* monoclinic Cu(OH)F [P2$_{1}$, #4]: r²SCAN+rVV10 unit cell volume 70.88 Å³, number of formula units Z 2
* rock-salt PbSe [Fm-3m]: DFT-PBE unit cell volume 243.0 Å³, number of atoms in the cell 8
* Li4PbO4 [C2/c]: DFT-r2SCAN unit cell volume (36 atoms) 369.7 Å³
* trigonal TiMoS$_{4}$ [P$\bar{3}$m1, #164]: rev-vdW-DF2 unit cell volume 217.4 Å³, number of formula units Z 2
* tetragonal Cd$_{3}$ZnSe$_{4}$ [I$\bar{4}$2m, #121]: r²SCAN0 unit cell volume 430.7 Å³, number of formula units Z 2
* orthorhombic AgBiF$_{4}$ [Cmmm, #65]: RPBE unit cell volume (12 atoms) 233.9 Å³, volume per atom 19.49 Å³
* orthorhombic TaNbO$_{5}$ [Pmm2, #25]: SevenNet-l3i5+D3(BJ) (machine-learned potential) unit cell volume (Z = 2) 177.7 Å³, volume per atom 12.69 Å³
* orthorhombic Y$_{3}$InSe$_{6}$ [Cmc2$_{1}$, #36]: r²SCAN+rVV10 unit cell volume (40 atoms) 1064 Å³
* orthorhombic PbSnS$_{2}$ [Pmc2$_{1}$, #26]: vdW-DF3-opt2 unit cell volume (Z = 2) 201.8 Å³
* tetragonal P$_{2}$O$_{5}$ [P4$_{1}$2$_{1}$2, #92]: DFT-r2SCAN unit cell volume 280.0 Å³, number of formula units Z 4, volume per atom 10.00 Å³
* rhombohedral K$_{4}$FeTe$_{3}$O$_{12}$ [R3m, #160]: DFT-r2SCAN unit cell volume (hexagonal axes) 1601 Å³, number of atoms in the cell 120, volume per atom 13.34 Å³
* CdHgSeTe [P3m1]: MACE-MPA-0 (machine-learned potential) unit cell volume 135.5 Å³, number of formula units Z 1, volume per atom 33.88 Å³
* LaAuIn [Pnma]: DFT-PBEsol unit cell volume 296.3 Å³, number of formula units Z 4
* tetragonal La$_{3}$Ta$_{2}$N$_{3}$O$_{4}$ [I$\bar{4}$m2, #119]: MACE-MPA-0 (machine-learned potential) unit cell volume (24 atoms) 341.6 Å³, volume per atom 14.23 Å³
* trigonal TiHg$_{2}$ [P$\bar{3}$m1, #164]: optB86b-vdW unit cell volume (3 atoms) 58.62 Å³, volume per atom 19.54 Å³
* cubic Pt$_{2}$MnGa [Fm$\bar{3}$m, #225]: DFT-r2SCAN unit cell volume (16 atoms) 236.8 Å³, volume per atom 14.80 Å³
* monoclinic VCd [P2$_{1}$/m, #11]: DFT-PBEsol unit cell volume 66.66 Å³, number of atoms in the cell 4
* tetragonal AgIn$_{2}$BiS$_{2}$ [I$\bar{4}$m2, #119]: PBEsol+D3(BJ) unit cell volume (Z = 2) 324.8 Å³
* hexagonal RbRuO$_{3}$ [P6$_{3}$/mmc, #194]: DFT-r2SCAN unit cell volume (Z = 2) 163.5 Å³
* ScGaO3 [R-3]: DFT-r2SCAN unit cell volume (hexagonal axes, 30 atoms) 319.1 Å³, volume per atom 10.64 Å³
* InAlN2 [Pmn21]: DFT-PBEsol unit cell volume (8 atoms) 101.9 Å³, volume per atom 12.73 Å³
* CuFePt2F12 [P-1]: DFT-PBEsol unit cell volume (Z = 1) 204.3 Å³, volume per atom 12.77 Å³
* monoclinic ZnGeO$_{3}$ [C2/c, #15]: rigid-ion Morse (force field) unit cell volume (40 atoms) 532.4 Å³, volume per atom 13.31 Å³
* SnGeSTe [P4mm]: DFT-PBEsol unit cell volume (4 atoms) 104.2 Å³, volume per atom 26.05 Å³